VIn2Ga2 (Fmmm)
functional: DFT (PBEsol)
cell volume (Z = 4): 430.3 Å³

MgTaAu₂ (#47)
functional: r2SCAN meta-GGA
cell volume V (Z = 1): 69.37 Å³

PbSiGe₂ (#12)
functional: HISS
unit cell volume (16 atoms): 406.1 Å³

C5H8O3 (C2/c)
functional: r2SCAN+D3(BJ)
unit-cell volume: 531.9 Å³
number of formula units Z: 4

ScIn₃N₄ (#221)
functional: DFT-LDA
unit cell volume: 96.48 Å³
number of formula units Z: 1

Ta₂As₄O₁₁ (#2)
functional: r2SCAN meta-GGA
unit-cell volume: 498.1 Å³
number of formula units Z: 2

HfGeTi₂O₈ (#89)
functional: DFT (PBEsol)
cell volume: 117.3 Å³
number of formula units Z: 1

Sc4Co3 (R-3m)
functional: DFT (PBEsol)
unit cell volume (hexagonal axes, Z = 3): 342.4 Å³